Computed values

According to r2SCAN, orthorhombic Sr4Ti4O11 (#38) has a unit cell volume of 484.0 Å³ and a number of atoms in the cell of 38. At the PBEsol level, tetragonal Y2CoNi4Ge3 (#115) shows a cell volume V (10 atoms) of 151.0 Å³ and a volume per atom of 15.10 Å³.